ordered Mg0.5Cd0.5O [R-3m, no. 166] / DFT-r2SCAN / bulk modulus B0 154 GPa
AlB2-type uranium diboride / DFT-r2SCAN / bulk modulus B0 205 GPa [expt.: bulk modulus = 216 GPa]
CaZrIr2 [P4/mmm, no. 123] / DFT-r2SCAN / bulk modulus B0 129 GPa
CaLa31 [Pm-3m, no. 221] / DFT-r2SCAN / bulk modulus B0 20 GPa
La3AgIn12 [P4/mmm, no. 123] / DFT-r2SCAN / bulk modulus B0 54 GPa
Ca2Al2SiGeO8F2 [C2, no. 5] / SevenNet-0+D3(BJ) (machine-learned potential) / bulk modulus B0 115 GPa
La4Zn2InAl [R-3m, no. 166] / DFT-r2SCAN / bulk modulus B0 48 GPa
dimolybdenum nitride [I41/amd, no. 141] / DFT-r2SCAN / bulk modulus B0 319 GPa [expt.: Mo2N (phase not stated): bulk modulus = 301 GPa]
Ca2FeTaO6 [P21/c, no. 14] / r2SCAN+U / bulk modulus B0 177 GPa
Rh12Ir3Pt [P4/mmm] / DFT-r2SCAN / bulk modulus B0 300 GPa
EuMg2H6 [P4/mmm, no. 123] / DFT-r2SCAN / bulk modulus B0 45 GPa
CsNaCdSe2 [I-4m2, no. 119] / DFT-PBEsol / bulk modulus B0 21 GPa
Fe4OF7 [Cmc21, no. 36] / r2SCAN+U / bulk modulus B0 113 GPa
Ca4MgSe5 [R-3m, no. 166] / r2SCAN+rVV10 / bulk modulus B0 56 GPa
ZnScAlO4 [Imma, no. 74] / DFT-r2SCAN / bulk modulus B0 181 GPa
Ag2InGaSSe3 [P1] / PET-OMAD-S (machine-learned potential) / bulk modulus B0 53 GPa